Calculated properties

| crystal | symmetry | case | theory | remark | ΔHf (EF = E_VBM + Eg/2) [eV] |
|---|---|---|---|---|---|
| Li4UO5 | I4/m | Mg dopant on a Li site, at the chemical potential limit most favorable to the defect | r²SCAN with HSE06 band edges | - | -0.47 |
| beta-strontium orthosilicate | P21/c | O self-interstitial, at the chemical potential limit most favorable to the defect | r²SCAN with HSE06 band edges | further charges may be stable | 1.98 |
| KNbS2 | P63/mmc | S monovacancy, at the chemical potential limit most favorable to the defect | r²SCAN with HSE06 band edges | - | 1.92 |
| SrSnTeO6 | P312 | Sb on Te's site, in the growth that favours it most | r²SCAN with HSE06 band edges | further charges may be stable | 1.23 |
| RuSbS | P21/c | As on S's site, in the growth that favours it most | r²SCAN with HSE06 band edges | - | 0.12 |
| palladium diselenide | P21/c | I dopant on a Se site, at the chemical potential limit most favorable to the defect | r²SCAN+rVV10 with HSE06 band edges | - | 2.01 |
| caesium oxalate | P21/c | C monovacancy, 4e site at (0.33, 0.61, 0.67), most favorable growth conditions for the defect | r²SCAN with HSE06 band edges | further charges may be stable | 2.78 |
| Zn5SeS4 | I-4m2 | Li dopant on a Zn site, 4e site at (0, 0, 0.4), most favorable growth conditions for the defect | r²SCAN with HSE06 band edges | - | -0.09 |
| BaP3 | C2/m | N dopant on a P site, lattice site 8j, frac. coords. 0.08 0.27 0.71, grown under conditions where the defect forms most readily | r²SCAN+rVV10 with HSE06 band edges | - | 1.35 |
| indium monoxide | I4/mmm | C dopant on an O site, at the chemical potential limit most favorable to the defect | r²SCAN with HSE06 band edges | - | 3.91 |
| indium gallium zinc oxide | R3m | Ag interstitial defect, at the chemical potential limit most favorable to the defect | r²SCAN with HSE06 band edges | - | 2.83 |
| CuAu-ordered Ga2AsP | P-4m2 | H interstitial defect, at the chemical potential limit most favorable to the defect | r²SCAN with HSE06 band edges | - | 2.16 |
| gamma-germanium(IV) nitride | - | N antisite on the Ge site, 8a site at x = 0.12, y = 0.12, z = 0.12, in equilibrium with the competing phases the host would decompose into | r²SCAN with HSE06 band edges | further charges may be stable | 7.11 |
| CdAlSbS | R3m | C on Sb's site, in the growth that favours it most | r²SCAN+rVV10 with HSE06 band edges | - | 2.57 |
| copper magnesium tin selenide | I-4 | N dopant on a Se site, at the chemical potential limit most favorable to the defect | r²SCAN with HSE06 band edges | - | 2.71 |
| MgB2C2 | Cmce | N dopant on a C site, 8e site at (0.25, 0.43, 0.25), most favorable growth conditions for the defect | r²SCAN with HSE06 band edges | - | 0.06 |
| Y3CuGeSe7 | P63 | Cu monovacancy, at the chemical potential limit most favorable to the defect | r²SCAN with HSE06 band edges | - | 0.41 |
| RbAgSe4 | P212121 | Rb monovacancy, at the chemical potential limit most favorable to the defect | r²SCAN+rVV10 with HSE06 band edges | further charges may be stable | 0.61 |
| V2O5 | Cc | Ti on V's site, site 4a at 0.2 0.27 0.71, in the growth that favours it most | r²SCAN with HSE06 band edges | further charges may be stable | 1.81 |
| 9R perovskite barium metasilicate | - | F dopant on an O site, Wyck. 18h, x/a = 0.14, y/b = 0.86, z/c = 0.56, allowed chemical potentials that minimize the defect's E_f | r²SCAN with HSE06 band edges | further charges may be stable | -0.24 |
| B2CS | I-42d | S antisite on the B site, at the chemical potential limit most favorable to the defect | r²SCAN with HSE06 band edges | - | 6.41 |
| KH | Fm-3m | interstitial Li, in equilibrium with the phases into which the crystal would decompose | r²SCAN with HSE06 band edges | - | 0.10 |
| cubic yttrium(III) oxide | - | Na interstitial defect, at the chemical potential limit most favorable to the defect | r²SCAN with HSE06 band edges | - | 0.51 |
| BaZn3Sn4O12 | Im-3 | Dy dopant on a Ba site, at the chemical potential limit most favorable to the defect | r²SCAN with HSE06 band edges | - | -1.25 |
| Sn7GeO16 | Immm | Sn antisite on the Ge site, at the chemical potential limit most favorable to the defect | r²SCAN with HSE06 band edges | Its formation energy is below zero at every Fermi level, so either the crystal takes up this defect in bulk, or a competing phase that would limit it isn't listed | -0.34 |
| α-zinc pyrovanadate | - | O monovacancy, Wyckoff position 8f (0.22, 0.42, 0.11), at the chemical potential limit most favorable to the defect | r²SCAN with HSE06 band edges | further charges may be stable | 0.10 |
| Bi2Se2S | Pnma | Se antisite on the S site, at the chemical potential limit most favorable to the defect | r²SCAN+rVV10 with HSE06 band edges | further charges may be stable | 0.03 |
| zinc thioaluminate | Fd-3m | Li dopant on a Zn site, at the chemical potential limit most favorable to the defect | r²SCAN with HSE06 band edges | - | -0.01 |
| pyrochlore lutetium stannate | - | Lu self-interstitial, at the chemical potential limit most favorable to the defect | r²SCAN with HSE06 band edges | further charges may be stable | 3.70 |
| CuIn3P2Te2 | P-4m2 | Cu vacancy, in the growth that favours it most | r²SCAN+rVV10 with HSE06 band edges | - | 0.29 |
| MgBe2Te3 | Cc | Pr dopant on a Mg site, at the chemical potential limit most favorable to the defect | r²SCAN+rVV10 with HSE06 band edges | further charges may be stable | 2.27 |
| Sc2TeS2 | Immm | N dopant on a Te site, at the chemical potential limit most favorable to the defect | r²SCAN+rVV10 with HSE06 band edges | - | 2.48 |